Q: What does r2SCAN give for tetragonal BaMgPt2Ga (space group I-4m2)?
A: The energy above hull is 66 meV/atom, the cohesive energy is 4.44 eV/atom, the states at Fermi level is 0.46 per eV per atom, the unenhanced Sommerfeld coefficient is 5.45 mJ/(mol K²), the density is 9.49 g/cm³ and the formation energy with spin-orbit coupling is -0.816 eV/atom.

Q: What does r2SCAN give for orthorhombic BaSrCa14 (space group Amm2)?
A: The energy above hull is 12 meV/atom, the cohesive energy is 2.05 eV/atom, the states at Fermi level is 0.94 per eV per atom, the unenhanced Sommerfeld coefficient is 35.4 mJ/(mol K²) and the density is 1.80 g/cm³.

Q: What does r2SCAN+U give for monoclinic Ca2MnRuO6 (space group C2/m)?
A: The energy above hull is 24 meV/atom, the states at Fermi level is 0.03 per eV per atom, the unenhanced Sommerfeld coefficient is 0.8 mJ/(mol K²) and the density is 4.87 g/cm³.

Task: estimate the r2SCAN result for tetragonal lanthanum strontium aluminate (SrLaAlO4) (space group I4mm).
Answer: isochoric heat capacity (50 K) 18.9 J/(mol K), isochoric heat capacity (100 K) 57.4 J/(mol K), isochoric heat capacity (200 K) 111.3 J/(mol K), isochoric heat capacity (298 K) 137.9 J/(mol K), isochoric heat capacity (600 K) 163.8 J/(mol K) and isochoric heat capacity (1000 K) 170.8 J/(mol K)

Task: estimate the r2SCAN result for NbRu3P2 (space group Pmc21).
Answer: energy above hull 5 meV/atom, cohesive energy 6.04 eV/atom, states at Fermi level 0.60 per eV per atom, unenhanced Sommerfeld coefficient 8.46 mJ/(mol K²) and density 9.30 g/cm³

Q: What does r2SCAN+rVV10 give for orthorhombic Ba2RhPdBi4 (space group Amm2)?
A: The energy above hull is 0.0 meV/atom, the cohesive energy is 3.84 eV/atom, the states at Fermi level is 0.39 per eV per atom, the unenhanced Sommerfeld coefficient is 7.36 mJ/(mol K²), the density is 9.12 g/cm³ and the formation energy with spin-orbit coupling is -0.701 eV/atom.

Task: estimate the r2SCAN+rVV10 result for Tl3NpTe4 (space group Cmmm).
Answer: energy above hull 73 meV/atom, cohesive energy 3.34 eV/atom, states at Fermi level 0.45 per eV per atom, unenhanced Sommerfeld coefficient 8.48 mJ/(mol K²), density 8.22 g/cm³ and formation energy with spin-orbit coupling -0.544 eV/atom

Task: estimate the PBEsol+DMFT result for the (10-10) face of hexagonal Sc2TiB6 (space group P6/mmm) (4.6 Å film).
Answer: electronic heat capacity coefficient γ 7.173 mJ/(mol K²)

Q: What does r2SCAN+rVV10 give for tetragonal Au2InGeTe4 (space group I-4)?
A: The energy above hull is 133 meV/atom, the cohesive energy is 3.10 eV/atom, the states at Fermi level is 0.46 per eV per atom, the unenhanced Sommerfeld coefficient is 8.56 mJ/(mol K²), the density is 7.03 g/cm³ and the formation energy with spin-orbit coupling is -0.043 eV/atom.

Task: estimate the r2SCAN, quasi-harmonic to first order, at constant pressure, with the electrons' part, if any result for Ti5Cu4B8 (space group Immm).
Answer: heat capacity at constant pressure at 300 K by r2SCAN 301 J/(mol K)

Task: estimate the r2SCAN result for FeB-type LaCu.
Answer: vibrational entropy (50 K) 16.6 J/(mol K), vibrational entropy (100 K) 41.2 J/(mol K), vibrational entropy (200 K) 72.6 J/(mol K), vibrational entropy (298 K) 92.0 J/(mol K), vibrational entropy (600 K) 126.4 J/(mol K) and vibrational entropy (1000 K) 151.8 J/(mol K)

Task: estimate the r2SCAN+rVV10 result for trigonal HfTi2S6 (space group P-31m).
Answer: vibrational entropy (50 K) 23.4 J/(mol K), vibrational entropy (100 K) 71.1 J/(mol K), vibrational entropy (200 K) 171.0 J/(mol K), vibrational entropy (298 K) 246.6 J/(mol K), vibrational entropy (600 K) 394.2 J/(mol K) and vibrational entropy (1000 K) 506.7 J/(mol K)

Q: What does r2SCAN, quasi-harmonic to first order, at constant pressure, with the electrons' part, if any give for orthorhombic Li6BeO4 (space group Pmmn)?
A: The heat capacity at constant pressure at 300 K by r2SCAN is 187 J/(mol K).

Task: estimate the r2SCAN+rVV10 result for SrInBi4 (space group Cmcm).
Answer: energy above hull 120 meV/atom, cohesive energy 2.72 eV/atom, states at Fermi level 0.61 per eV per atom, unenhanced Sommerfeld coefficient 8.70 mJ/(mol K²), density 8.72 g/cm³ and formation energy with spin-orbit coupling -0.265 eV/atom

Task: estimate the r2SCAN result for rhombohedral Ca2BiI (space group R-3m).
Answer: entropy at 298.15 K 185.88 J/(mol K)

Q: What does PBEsol+DMFT give for a (100) thin film of V3Ga2 (about 10 Å thick, with Al for the outermost Ga)?
A: The electronic heat capacity coefficient γ is 16.675 mJ/(mol K²).

Q: What does PBEsol+DMFT give for Ru3Ni2Cu (space group C2)?
A: The electronic heat capacity coefficient γ is 24.018 mJ/(mol K²).

Q: What does r2SCAN give for tetragonal Sr2CuCrO3S (space group P4/nmm)?
A: The vibrational entropy (50 K) is 17.6 J/(mol K), the vibrational entropy (100 K) is 62.4 J/(mol K), the vibrational entropy (200 K) is 146.4 J/(mol K), the vibrational entropy (298 K) is 210.4 J/(mol K), the vibrational entropy (600 K) is 337.6 J/(mol K) and the vibrational entropy (1000 K) is 436.8 J/(mol K).

Task: estimate the r2SCAN result for monoclinic Sr2GaSn (space group P21/m).
Answer: energy above hull 38 meV/atom, cohesive energy 3.09 eV/atom, states at Fermi level 0.47 per eV per atom, unenhanced Sommerfeld coefficient 4.44 mJ/(mol K²), density 4.58 g/cm³ and formation energy with spin-orbit coupling -0.672 eV/atom

Task: estimate the PBEsol+DMFT result for rhombohedral LaRuCo2 (space group R3m).
Answer: electronic heat capacity coefficient γ 35.240 mJ/(mol K²)

Task: estimate the r2SCAN result for the Pd3In IMC.
Answer: volume change on forming from the elements -10.07 %, heat of formation -197.68 kJ/mol, energy above competing phases -30.92 kJ/mol, Young's modulus 140.900 GPa, bulk modulus 161.3 GPa and shear modulus 52.0 GPa

Q: What does r2SCAN give for cubic BaSrAuP (space group F-43m)?
A: The lowest optical phonon at the zone centre (negative if imaginary) is 68.59 cm⁻¹, the mean linear thermal expansion coefficient at 300 K is 17.95 10⁻⁶/K, the mean Grüneisen parameter at 300 K is 1.704, the heat capacity at constant pressure at 300 K is 100.24 J/(mol K) and the entropy at 298.15 K is 189.28 J/(mol K).

Task: estimate the PBEsol+DMFT at 600 K with a fixed double counting result for rhombohedral MnFe3Si4 (space group R3) (double counting: fixed, bands: pbesol, kelvin: 600).
Answer: magnetic ions' share of the states at the poorer edge of the gap by DMFT, taken as 0 if there is no gap or a wide band sets it 0.00 % and electronic heat capacity coefficient by DMFT 32 mJ/(mol K²)

Task: estimate the r2SCAN+rVV10 result for Te0.43As0.3S0.16Ge0.11 glass (remark: a learned potential made the glass).
Answer: vibrational entropy at 300 K 5.12 k_B per atom and zero-point energy 26.0 meV/atom

Q: What does r2SCAN give for trigonal Y2Cu7Al12 (space group P-3)?
A: The energy above hull is 64 meV/atom, the cohesive energy is 4.06 eV/atom, the states at Fermi level is 0.30 per eV per atom, the unenhanced Sommerfeld coefficient is 14.7 mJ/(mol K²) and the density is 4.70 g/cm³.

Task: estimate the PBEsol+DMFT result for hexagonal Co4Fe3Pd (space group P-6m2).
Answer: electronic heat capacity coefficient γ 131.52 mJ/(mol K²)

Q: What does r2SCAN give for tetragonal Mn2ZnAl (space group P4/mmm)?
A: The energy above hull is 23 meV/atom, the cohesive energy is 3.08 eV/atom, the states at Fermi level is 0.52 per eV per atom, the unenhanced Sommerfeld coefficient is 4.88 mJ/(mol K²) and the density is 5.95 g/cm³.

Q: What does r2SCAN+rVV10 give for SiO2-PbO glass (molar ratio 48:52) (remark: a learned potential made the glass)?
A: The vibrational entropy at 300 K is 2.85 k_B per atom and the zero-point energy is 75.7 meV/atom.

Task: estimate the r2SCAN result for tetragonal VWMo6 (space group P4/mmm).
Answer: energy above hull 2 meV/atom, cohesive energy 5.86 eV/atom, states at Fermi level 0.46 per eV per atom, unenhanced Sommerfeld coefficient 8.72 mJ/(mol K²), density 10.95 g/cm³ and formation energy with spin-orbit coupling -0.057 eV/atom

Q: What does r2SCAN give for In3Al5O12 (space group Ia-3d)?
A: The isochoric heat capacity (50 K) is 38 J/(mol K), the isochoric heat capacity (100 K) is 118 J/(mol K), the isochoric heat capacity (200 K) is 262 J/(mol K), the isochoric heat capacity (298 K) is 350 J/(mol K), the isochoric heat capacity (600 K) is 450 J/(mol K) and the isochoric heat capacity (1000 K) is 480 J/(mol K).

Q: What does r2SCAN give for tetragonal Sr2Zn4GaSn3 (space group P-4m2)?
A: The energy above hull is 8 meV/atom, the cohesive energy is 2.62 eV/atom, the states at Fermi level is 0.24 per eV per atom, the unenhanced Sommerfeld coefficient is 5.8 mJ/(mol K²), the density is 6.18 g/cm³ and the formation energy with spin-orbit coupling is -0.408 eV/atom.

Task: estimate the r2SCAN result for hexagonal Ni2Si3 (space group P63/mmc).
Answer: lowest optical phonon at the zone centre (negative if imaginary) 104.1 cm⁻¹, mean linear thermal expansion coefficient at 300 K 9.272 10⁻⁶/K, mean Grüneisen parameter at 300 K 1.702, heat capacity at constant pressure at 300 K 109.95 J/(mol K) and entropy at 298.15 K 114.30 J/(mol K)